{"compound": "trigonal Cs₃Mg₂PuCl₉", "space_group": "P3̄m1", "method": "r2SCAN+rVV10 shifted to the HSE06 gap", "computed absorption edge offset above E_g [eV]": 0.20, "direct absorption edge (α = 10 μm⁻¹) [eV]": 7.45, "589 nm absorption coefficient due to k-conserving transitions [per μm]": 2.8, "limiting efficiency of a 0.5-micrometre-thick solar cell based on the direct absorption spectrum [%]": 23.8}
{"compound": "hexagonal Ti₅P₃", "space_group": "P6₃/mcm", "system": "neutral Ti antisite on the P site, P-rich environment, 32 atoms per supercell", "method": "GGA-PBEsol", "formation energy E_f [eV]": 5.86}
{"compound": "hexagonal Pt₂Si₃(0001)/hexagonal MoSe₂(0001) Schottky contact", "method": "r2SCAN+rVV10 with HSE06 band edges", "remark": "this method failed a lab check: a barrier's change between two metals on one substrate", "Schottky barrier height for electrons [eV]": 0.30, "Schottky barrier height for holes [eV]": 1.10}
{"compound": "monoclinic BaPt₂S₄", "space_group": "P2₁/m", "method": "r2SCAN meta-GGA", "per-atom electron population of the occupied Ba(5p) states": 6.0, "barycentre of the filled part of the Ba 5p band referenced to the valence band edge E_v [eV]": -12.77, "per-atom electron population of the occupied Pt(5d) states": 8.7, "barycentre of the filled part of the Pt 5d band referenced to the valence band edge E_v [eV]": -2.69, "per-atom electron population of the occupied S(3p) states": 4.6, "barycentre of the filled part of the S 3p band referenced to the valence band edge E_v [eV]": -3.53}